| formula | space group | system | theory | remark | result |
|---|---|---|---|---|---|
| Pb3ZnS2Se2 | R3m | - | LDA | - | lowest optical phonon frequency at Γ (imaginary shown as negative) 40.46 cm^-1 |
| La4Cu3MoO12 | P21/m | (100) facet, 4 O termination above 2 Cu, from the bulk band edges | r2SCAN | - | CBM depth below vacuum 4.55 eV |
| Cu2MgSiSe2S2 | Pmn21 | temperature: 600, bands: hse06, carriers: holes, doping: 19 | strained cells' levels (r2SCAN, without spin-orbit coupling) | - | DP constant for holes 0.9 eV |
| CuAgSc2S3Te | Cm | - | HSE06 | - | mean Sc-site bond distance (CN = 3) 2.458 Å |
| Nb2CuGa | P4/mmm | - | r2SCAN | - | DOS at the Fermi level 0.46 per eV per atom |
| CdHg2Zn2Se5 | I-4m2 | biaxially strained by +2% in the (001) plane | r2SCAN | - | lowest optical phonon frequency at Γ (imaginary shown as negative) 21.90 cm^-1 |
| UHSBr | R3m | - | r2SCAN+rVV10 | - | V/N 21.0 Å3/atom |
| C9H12ClN | P-1 | - | r2SCAN+rVV10 shifted to the HSE06 gap | - | 589 nm refractive index along an indicatrix axis inclined at 22° to b 1.57; n (λ = 589 nm, E at 7° to c) 1.79; index of refraction at 46° to the a-axis for a wavelength of 589 nm 1.89 |
| ThS2 (100) covered by Sn (100) | - | - | r2SCAN+rVV10 | this method failed a lab check: work of separation | work of separation 0.44 J/m^2 |
| C13H21BrMgO | P-1 | - | HSE06 | - | calculated min. direct gap 5.12 eV; calculated E_gap with SO coupling 5.10 eV |
| Co2Fe3P6TeO24 | P1 | - | r2SCAN+U | - | electron effective mass 2.20 m_e |
| Ru2Ir3Zn | P4/mmm | - | r2SCAN | - | real part of the dielectric constant at a wavelength of 633 nm -14; dielectric loss factor ε″ at 633 nm wavelength 33 |